Calculated properties

r²SCAN + SOC gives MnRh₅Ir₂ (space group I4/mmm, #139) an anisotropy constant K of 0.87 MJ/m³, a magnetic anisotropy energy (MAE) of 0.60 meV per magnetic atom, an anisotropy field of 6.7 T, a magnetic hardness parameter κ of 3.21, a theoretical limit of the magnetic energy product (BH)_max of 21 kJ/m³ and a spin part of the magnetisation of 0.33 T. r²SCAN+rVV10 gives SrTiO₃(100) [Pm3̄m] with a TaN(100) [Fm3̄m] overlayer (remark: this method failed a lab check: work of separation) an ideal work of separation of 1.95 J m-2. MN15-L gives MnAl3 (space group P42/mnm) a near-Fermi-level density of states (DOS, window half-width ≈ 0.4 eV) of 0.481 states/eV per atom, a spin polarization near the Fermi level of -39.22 % and a highest spin moment of any atom of 2.361 μB. HSE06 + SOC gives Bi2Te2S (space group P21/m) a thermoelectric power of the undoped crystal along its least conducting principal axis at 300 K of -34 uV/K, a thermoelectric power of the undoped crystal along its least conducting principal axis at 600 K of -9 uV/K and a thermoelectric power of the undoped crystal along its least conducting principal axis at 900 K of 27 uV/K. HSE06 predicts that interstitial H in Nb2O2(Se2O5)(SeO3)2 (space group Pc) has a (+/−) transition level above the valence band of 3.00 eV and a (+/−) transition level below the conduction band of 0.72 eV. r²SCAN predicts that Ca₄Mg₃Au (space group P4/mmm, #123) has a Fermi-level DOS projected onto Ca 3d orbitals (per eV per Ca atom) of 0.81 and a Fermi-level DOS projected onto Au 5d orbitals (per eV per Au atom) of 0.048. r²SCAN predicts that Ag₃Au₃In (space group P6₃/m, #176) has an electronic density of states at the Fermi level N(E_F) of 0.25 per eV per atom. r²SCAN gives migration of the zinc interstitial in tin dioxide (space group P4₂/mnm, #136) (rutile, q=+2) (remark: The lowest form's or the saddle's largest moves, in the smaller cell and then in HSE06, add up to over 0.8 Å, so HSE06's value is less sure) a ΔE_m ([0 0 1] direction) of 0.01 eV and an upper bound for the barrier height of long-range 3-D migration of 2.02 eV. r²SCAN gives Ca3AgO4 (space group Cmmm) an average electron effective mass of 3.40 m_0. r²SCAN+rVV10 with HSE06 band edges predicts that MgGeP₂(001) [I4̄2d] with a ZnSe(100) [F4̄3m] overlayer (remark: not checked against measurements) has a valence-band edge of ZnSe above that of MgGeP₂ of 0.13 eV and a conduction-band edge of ZnSe above that of MgGeP₂ of 0.39 eV. r²SCAN+rVV10 gives Ca₃BN₃(110) [P4/mmm] with a SiO₂(101̄0) [P3₂21] overlayer a minimum interfacial distance of 1.51 Å. r²SCAN gives CaYCuSeS₂ (space group Cmcm, #63) an E above hull of 11 meV atom⁻¹, an atomisation energy per atom of 4.92 eV per atom and a density of 4.24 g/cm³. HSE06 predicts that KF·4H2O (space group P21/c) has an ion-clamped dielectric constant of 1.85, an optical refractive index of 1.36, a linear birefringence of 0.001, a R (below E_g) of 0.023 and an electronic dipole polarizability of 7.57 Å³ per formula unit. r²SCAN gives AgPt2Se4 (space group P2/m) an energy separation between the two highest valence bands of 0.31 eV. DD-RSH-CAM gives P substituting for S in Cs2TaSI5 (space group I4mm) (1 in 4) (remark: doubtful) a computed widest DOS gap near the Fermi level E_F of 1.414 eV and a computed HOMO-LUMO energy gap ΔE_HL of 1.414 eV. r²SCAN+U+rVV10 predicts that CsKCoCl₄ (space group P2₁/m, #11) has a ΔE to next VB (same spin) of 0.00 eV.